Computed values

Q: What does r2SCAN+rVV10 give for Sn2CuIn (space group P4/mmm, #123)?
A: The E_f is 0.29 eV/atom.